Computed values

Q: What does r²SCAN+rVV10 give for Ca2InS3 (0001) (space group P-3m1, no. 164)?
A: The surface energy γ is 0.47 J/m^2.

Q: What does MS0 give for InAlBAs3 (space group P3m1)?
A: The E_form is -0.05 eV atom⁻¹.

Task: estimate the r²SCAN result for Sc5Si6 (space group Cmmm).
Answer: bare intraband plasma frequency ħω_p 3.32 eV, smallest principal value of unscreened ħω_p 2.26 eV, energy of the lowest plasmon mode 16.58 eV, solar absorptance of an opaque sample 47 %, visible light transmittance of a 10 nm film 25 % and width of the hyperbolic frequency range 0.00 eV

Task: estimate the r²SCAN+rVV10 result for CH3N5OZn (space group Pbcm, no. 57).
Answer: Zn-site V_zz 2.57 ×10²¹ V/m², Zn quadrupolar asymmetry parameter η_Q 0.02, magnitude of e²qQ/h at the Zn site 7.60 MHz, highest nuclear quadrupole resonance frequency of zinc 2.28 MHz, C-site V_zz 1.52 ×10²¹ V/m² and C quadrupolar asymmetry parameter η_Q 0.27

Q: What does r²SCAN+rVV10 with HSE06 band edges give for Ir(111) on CaMoO4(001) (scheelite structure)?
A: The n-type Schottky barrier height is 0.98 eV.

Q: What does r²SCAN give for CaHfZn17 (space group R3m, no. 160)?
A: The intraband plasma frequency is 3.90 eV, the v_F,rms is 6.34 ×10⁵ m/s, the λ × ρ_0 is 21.6 ×10⁻¹⁶ Ω m², the min. plasma freq. is 3.88 eV, the ω_p,max is 3.93 eV and the ρ × λ (best axis) is 21.6 ×10⁻¹⁶ Ω m².

Q: What does r²SCAN give for SrPdSi (space group P21/c)?
A: The Pd 4d orbital occupancy per atom is 9.4, the centre of gravity of the occupied Pd 4d states with respect to the Fermi energy is -3.78 eV, the Si 3p orbital occupancy per atom is 3.3 and the centre of gravity of the occupied Si 3p states with respect to the Fermi energy is -2.52 eV.

Q: What does r²SCAN give for Sc2Te2Se (space group Immm, no. 71) (remark: another defect is cheaper)?
A: The formation energy of the most stable exchange antisite pair is 6.13 eV.

Q: What does r²SCAN give for Nb5Al2C3 (space group R-3m)?
A: The ρλ along the worst axis is 118 ×10⁻¹⁶ Ω m².

Q: What does r²SCAN+rVV10 with HSE06 band edges give for Pm-3m ZrIr3(110) on I-42d CuGaS2(101) (remark: this method failed a lab check: a barrier's change between two metals on one substrate)?
A: The n-type Schottky barrier height is 1.48 eV and the p-type Schottky barrier height is 0.70 eV.

Task: estimate the BEEF-vdW result for SrCaPtCuAl4 (space group P1, no. 1).
Answer: average DOS within approximately ±0.4 eV of the Fermi level 0.424 states/eV per atom

Task: estimate the r²SCAN+rVV10 result for RbKNa2Te2 (space group P4mm, no. 99).
Answer: E_form -1.20 eV atom⁻¹

Q: What does HSEsol give for orthorhombic BeSiN2 (space group Pna21) (-1.5% biaxial strain in the (001) plane)?
A: The computed E_gap is 6.22 eV.

Task: estimate the v2-sregTM result for LaNiAl4Ge2 (space group R-3m, no. 166) (biaxial ε_∥ = +1%, (0001) plane).
Answer: average DOS within approximately ±0.2 eV of the Fermi level 0.230 states/eV per atom

Task: estimate the r²SCAN result for thorium(IV) selenite (space group P21/c, no. 14).
Answer: ⟨V_Bader⟩(Th) 17.5 Å³, ⟨V_Bader⟩(Se) 15.6 Å³ and ⟨V_Bader⟩(O) 15.2 Å³

Q: What does r²SCAN+rVV10 with HSE06 band edges give for Fm-3m Ir2P(110) on P212121 Ag2GeO3(001) (remark: this method failed a lab check: a barrier's change between two metals on one substrate)?
A: The n-type Schottky barrier height is 0.30 eV and the p-type Schottky barrier height is 0.94 eV.